Computed values

C3H8N4O2 (P21/c); r2SCAN+rVV10; formation energy per atom: -0.2 eV/atom
Ag3PSe4 (P-43n); DFT-r2SCAN; mean atomic volume: 24 Å^3/atom
ZrSn2S4Se2 (P3m1), +3% axial strain in the [11-20] direction; MACE-MPA-0+D3(BJ) (machine-learned potential); strain energy: 6.724 meV/atom; tension-positive uniaxial stress: 3.038 GPa
TaON (C2/m), N 1s core level, reference: TiN, in space group 225; DFT-r2SCAN; electron binding energy with the valence band edge Ev taken as zero: 394.57 eV; shift in binding energy: -2.60 eV; initial-state contribution to the binding energy shift: -3.27 eV; final-state contribution to the core-level shift: 0.67 eV
V2Fe intermetallic (P-3m1); DFT-HSE06; computed energy gap: 0.0 eV
L21 NbCo2Ga (110) surface, film 4.2 angstroms in thickness; DFT-HSE06; mean density of states in a window of roughly ±0.2 eV centred on EF: 0.149 states/eV per atom; DOS spin polarization near EF: -0.30 %; maximum site-projected spin moment: 1.575 Bohr magnetons
CoRuF5 (cobalt ruthenium fluoride) (C2/c); r2SCAN+U; cobalt electric field gradient (Vzz): 6.98 ×10²¹ V/m²; Co-site field-gradient asymmetry parameter: 0.58; size of the Co NMR quadrupolar coupling CQ: 70.9 MHz; highest ν_NQR(Co): 14.6 MHz; ruthenium electric field gradient (Vzz): -19.2 ×10²¹ V/m²; Ru-site field-gradient asymmetry parameter: 0.35
CsO (cesium oxide) (Cmce), under uniaxial strain of +2.25% in the [010] direction, other dimensions fixed; DD-r2SCANH+SOC; computed energy gap: 4.8 eV
alpha-GaN, (Be(Ga) + Cd(Ga)) complex; DFT-HSE06 (remark: the host may rearrange around Be_Ga–Cd_Ga(+1)); metastable ε(+/0) − Ev: 0.50 eV; metastable Ec − ε(+/0): 2.69 eV
RbTbS2 (rubidium terbium sulfide) (R-3m), V(Rb)^{0}, cell size N_atoms = 28; DFT-PBEsol; computed largest eigenvalue gap in the neighborhood of the Fermi level: 0.572 eV; computed electronic gap between occupied and empty levels: 0.000 eV
Ag5Sb (silver antimonide) (Cmmm); DFT-r2SCAN; DOS at the Fermi level (SOC included): 0.27 per eV per atom
Mg2InSbTe2 (R3m); G0W0 from r2SCAN, with spin-orbit coupling where it matters, averaged at 300 K, over all directions; average hole effective mass (G0W0): 0.23 m_e
Co2MnTe6 (cobalt manganese telluride) (C2/m); r2SCAN + spin-orbit coupling; spin magnetisation: 0.14 T
ZrSeTe (P21/m), sheet, 2 layers; HSE06+D3(BJ); surface EA: 5.0 eV
GeSe(100) covered by NiF2(101); r2SCAN+rVV10; work of separation W_sep: 0.37 J m-2; shortest interatomic distance across the interface: 2.59 angstrom; interface dipole potential: 0.28 eV
Cs2B2ZrO6 (R-3m); HSE06+BSE; binding energy of the lowest zero-momentum exciton: 1.002 eV; refractive index n at 589 nm with electron-hole interaction: 1.855